DFT results

Formula  Space group  Case  Theory  Remark  Result
Ca2MgO3  P-3m1  Vac_Ca, defect formation energy minimized over growth conditions  r2SCAN with HSE06 band edges  -  defect formation energy of the +2 charge state for EF at the valence band edge 3.05 eV; defect formation energy of the -1 charge state for EF at the valence band edge 4.00 eV; defect formation energy of the -2 charge state for EF at the valence band edge 5.55 eV
cubic antiperovskite Ca3BiN  -  Ca_i, defect formation energy minimized over growth conditions  r2SCAN with HSE06 band edges  further charges may be stable  defect formation energy of the +2 charge state for EF at the valence band edge 2.65 eV; defect formation energy of the +1 charge state for EF at the valence band edge 3.67 eV; defect formation energy of the 0 charge state for EF at the valence band edge 4.71 eV
Cu2CdGeTe2Se2  C2  Er on Cd's site, in the growth that favours it most  r2SCAN+rVV10 with HSE06 band edges  -  defect formation energy of the +1 charge state for EF at the valence band edge 1.42 eV; defect formation energy of the 0 charge state for EF at the valence band edge 2.19 eV; defect formation energy of the -1 charge state for EF at the valence band edge 3.06 eV
Au2O3  Fdd2  Au_i, reservoirs: phases into which the host would decompose  r2SCAN with HSE06 band edges  -  defect formation energy of the +2 charge state for EF at the valence band edge 1.06 eV; defect formation energy of the +1 charge state for EF at the valence band edge 1.72 eV; defect formation energy of the 0 charge state for EF at the valence band edge 3.59 eV
Bi2Se3  C2/m  Bi_Se, Wyckoff position 4i (0.43, 0, 0.14), at the chemical potential limit that most favours the defect  r2SCAN+rVV10 with HSE06 band edges  -  defect formation energy of the +1 charge state for EF at the valence band edge 0.23 eV; defect formation energy of the 0 charge state for EF at the valence band edge 1.07 eV
PbIBr  Pnma  Vac_Br, defect formation energy minimized over growth conditions  r2SCAN+rVV10 with HSE06 band edges  further charges may be stable  defect formation energy of the +1 charge state for EF at the valence band edge -1.49 eV; defect formation energy of the -1 charge state for EF at the valence band edge 3.20 eV
C12H12CdCl2N2O2  P-1  Vac_O, reservoirs: phases into which the host would decompose  r2SCAN+rVV10 with HSE06 band edges  -  defect formation energy of the 0 charge state for EF at the valence band edge 0.28 eV
Rb2Bi2(SeO3)3F2  Cm  Pb_Bi, 2a site at x = 0.71, y = 0, z = 0.18, growth conditions giving the lowest defect formation energy  r2SCAN with HSE06 band edges  -  defect formation energy of the -1 charge state for EF at the valence band edge 1.75 eV
Rb2Mg5As4  Cmcm  interstitial As, in the growth that favours it most  r2SCAN+rVV10 with HSE06 band edges  -  defect formation energy of the +1 charge state for EF at the valence band edge 1.49 eV; defect formation energy of the 0 charge state for EF at the valence band edge 1.92 eV; defect formation energy of the -1 charge state for EF at the valence band edge 3.16 eV
3R-MoSeS  R3m  Se_i, defect formation energy minimized over growth conditions  r2SCAN+rVV10 with HSE06 band edges  -  defect formation energy of the +2 charge state for EF at the valence band edge 4.25 eV; defect formation energy of the +1 charge state for EF at the valence band edge 3.96 eV; defect formation energy of the 0 charge state for EF at the valence band edge 3.55 eV; defect formation energy of the -2 charge state for EF at the valence band edge 6.98 eV
BiI3  P-31m  Sn_Bi, reservoirs: phases into which the host would decompose  r2SCAN+rVV10 with HSE06 band edges  -  defect formation energy of the +1 charge state for EF at the valence band edge -0.18 eV; defect formation energy of the 0 charge state for EF at the valence band edge 0.60 eV; defect formation energy of the -1 charge state for EF at the valence band edge 1.98 eV
SrMgB2O5  P21/c  Al_Mg, defect formation energy minimized over growth conditions  r2SCAN with HSE06 band edges  -  defect formation energy of the +1 charge state for EF at the valence band edge -3.52 eV; defect formation energy of the 0 charge state for EF at the valence band edge 2.27 eV; defect formation energy of the -1 charge state for EF at the valence band edge 7.26 eV
Na14Mg2Te9  P-3  interstitial Mg, in the growth that favours it most  r2SCAN+rVV10 with HSE06 band edges  further charges may be stable  defect formation energy of the +1 charge state for EF at the valence band edge -0.45 eV; defect formation energy of the 0 charge state for EF at the valence band edge 1.88 eV
Ca3Al2N4  C2/c  Tb_Ca, Wyckoff position 4e (0, 0.1, 0.25), at the chemical potential limit most favorable to the defect  r2SCAN with HSE06 band edges  further charges may be stable  defect formation energy of the +1 charge state for EF at the valence band edge -1.40 eV
wurtzite ZnS  -  Vac_Zn, defect formation energy minimized over growth conditions  r2SCAN with HSE06 band edges  further charges may be stable  defect formation energy of the +4 charge state for EF at the valence band edge 2.34 eV; defect formation energy of the +2 charge state for EF at the valence band edge 1.74 eV; defect formation energy of the 0 charge state for EF at the valence band edge 2.78 eV; defect formation energy of the -1 charge state for EF at the valence band edge 3.30 eV; defect formation energy of the -2 charge state for EF at the valence band edge 4.52 eV
Mg2VN3  Cmc21  Al_Mg, defect formation energy minimized over growth conditions  r2SCAN with HSE06 band edges  -  defect formation energy of the +1 charge state for EF at the valence band edge -1.61 eV; defect formation energy of the 0 charge state for EF at the valence band edge 0.87 eV
CaAs2O6  P-31m  Si_As, defect formation energy minimized over growth conditions  r2SCAN with HSE06 band edges  further charges may be stable  defect formation energy of the 0 charge state for EF at the valence band edge 2.03 eV; defect formation energy of the -1 charge state for EF at the valence band edge 3.95 eV
AgCu2TaSe4  P-42m  Cu_Ag, defect formation energy minimized over growth conditions  r2SCAN+rVV10 with HSE06 band edges  -  defect formation energy of the 0 charge state for EF at the valence band edge 0.12 eV
RbI3  Pnma  O on I's site, site 4c at 0.34 0.25 0.35, in equilibrium with the phases into which the crystal would decompose  r2SCAN+rVV10 with HSE06 band edges  -  defect formation energy of the +1 charge state for EF at the valence band edge 1.16 eV; defect formation energy of the 0 charge state for EF at the valence band edge 2.16 eV; defect formation energy of the -1 charge state for EF at the valence band edge 3.26 eV
Ca5Bi3F  I4/mcm  F_i, defect formation energy minimized over growth conditions  r2SCAN+rVV10 with HSE06 band edges  -  defect formation energy of the 0 charge state for EF at the valence band edge 0.68 eV; defect formation energy of the -1 charge state for EF at the valence band edge 0.68 eV
BiAsO4  P21/c  interstitial As, in the growth that favours it most  r2SCAN with HSE06 band edges  -  defect formation energy of the +5 charge state for EF at the valence band edge -8.21 eV; defect formation energy of the +4 charge state for EF at the valence band edge -5.80 eV; defect formation energy of the +3 charge state for EF at the valence band edge -5.06 eV; defect formation energy of the +2 charge state for EF at the valence band edge -1.30 eV; defect formation energy of the +1 charge state for EF at the valence band edge 0.82 eV; defect formation energy of the 0 charge state for EF at the valence band edge 3.83 eV
kyawthuite (BiSbO4)  C2/c  interstitial O, in the growth that favours it most  r2SCAN with HSE06 band edges  -  defect formation energy of the -2 charge state for EF at the valence band edge 8.91 eV
CdZnSe2  Cm  Se vacancy, site 2a at 0.93 0 0.32, in the growth that favours it most  r2SCAN+rVV10 with HSE06 band edges  further charges may be stable  defect formation energy of the +2 charge state for EF at the valence band edge -0.10 eV; defect formation energy of the +1 charge state for EF at the valence band edge 1.34 eV; defect formation energy of the 0 charge state for EF at the valence band edge 2.08 eV
Ba3(PO4)2  R-3m  Na on Ba's site, site 6c at 0 0 0.21, in the growth that favours it most  r2SCAN with HSE06 band edges  -  defect formation energy of the +1 charge state for EF at the valence band edge 0.91 eV; defect formation energy of the -1 charge state for EF at the valence band edge 2.27 eV
CuAu-ordered Ga2AsP  P-4m2  P_As, defect formation energy minimized over growth conditions  r2SCAN with HSE06 band edges  -  defect formation energy of the 0 charge state for EF at the valence band edge -0.05 eV
La3ZnAlS7  P63  La_Zn, defect formation energy minimized over growth conditions  r2SCAN with HSE06 band edges  -  defect formation energy of the +1 charge state for EF at the valence band edge -0.02 eV; defect formation energy of the 0 charge state for EF at the valence band edge 2.66 eV; defect formation energy of the -1 charge state for EF at the valence band edge 5.40 eV; defect formation energy of the -2 charge state for EF at the valence band edge 8.68 eV
C19H13BrO3S  P-1  Vac_Br, reservoirs: phases into which the host would decompose  r2SCAN+rVV10 with HSE06 band edges  -  defect formation energy of the 0 charge state for EF at the valence band edge 1.74 eV; defect formation energy of the -1 charge state for EF at the valence band edge 4.65 eV
AgCu2SbS4  I-42m  Sr on Ag's site, in the growth that favours it most  r2SCAN with HSE06 band edges  -  defect formation energy of the +1 charge state for EF at the valence band edge 1.11 eV; defect formation energy of the 0 charge state for EF at the valence band edge 1.81 eV
Ag2W2O7  P-1  Sr_Ag, Wyckoff position 2i (0.22, 0.83, 0.54), chemical potentials set by the decomposition products  r2SCAN with HSE06 band edges  further charges may be stable  defect formation energy of the +1 charge state for EF at the valence band edge -0.07 eV
skutterudite Co2Ge3S3  R-3  Se on S's site, site 18f at 0.05 0.45 0.1, in the growth that favours it most  r2SCAN with HSE06 band edges  -  defect formation energy of the 0 charge state for EF at the valence band edge 0.08 eV
In6WO12  R-3  Vac_In, defect formation energy minimized over growth conditions  r2SCAN with HSE06 band edges  -  defect formation energy of the +3 charge state for EF at the valence band edge 1.15 eV; defect formation energy of the +2 charge state for EF at the valence band edge 1.73 eV; defect formation energy of the +1 charge state for EF at the valence band edge 3.28 eV; defect formation energy of the 0 charge state for EF at the valence band edge 4.93 eV; defect formation energy of the -3 charge state for EF at the valence band edge 10.33 eV
La2ZnPdO6  P21/c  vanadium at the zinc position, reservoirs: phases into which the host would decompose  r2SCAN with HSE06 band edges  further charges may be stable  defect formation energy of the +1 charge state for EF at the valence band edge 0.64 eV